Computed values

| compound | symmetry | method | remark | result |
|---|---|---|---|---|
| face-centered cubic Ag | - | PET-MAD-S 1.6 (machine-learned potential) | - | cell volume 69.87 Å³; number of atoms in the cell 4 |
| FeSb$_2$ | Pnnm, No. 58 | SevenNet-l3i5 (machine-learned potential) | - | cell volume 121.2 Å³; number of atoms in the cell 6; volume per atom 20.20 Å³ |
| TiP-type HfAs | P6$_3$/mmc, No. 194 | SCAN | - | cell volume (8 atoms) 154.6 Å³ |
| WReSe4 | P-6m2 | rev-vdW-DF2 | - | cell volume (6 atoms) 122.0 Å³; volume per atom 20.34 Å³ |
| Mn$_2$CoPt$_9$ | P-3m1, No. 164 | PET-OMat-S (machine-learned potential) | not the ground state | cell volume 179.8 Å³; number of formula units Z 1; volume per atom 14.98 Å³ |
| PbSr2N2 | P42/mbc, #135 | r2SCAN | - | cell volume 833.6 Å³; number of formula units Z 8; volume per atom 20.84 Å³ |
| zinc-blende GaP | F-43m | r2SCAN | - | cell volume (8 atoms) 164.5 Å³; volume per atom 20.56 Å³ |
| MnAuBi$_4$ | P2$_1$/c, No. 14 | r2SCAN | - | cell volume (12 atoms) 333.8 Å³; volume per atom 27.82 Å³ |